First-principles data

Compound  Case  Theory  Barrier for electrons from cubic SiC by DD-RSH-CAM [eV]  Barrier for holes from cubic SiC by DD-RSH-CAM [eV]  Limiting barrier from cubic SiC by DD-RSH-CAM [eV]
NASICON-type Hf2KO12P3  (01-12) slab, against: SiC  band alignment in DD-RSH-CAM (as a correction to r2SCAN)  3.57  3.78  3.57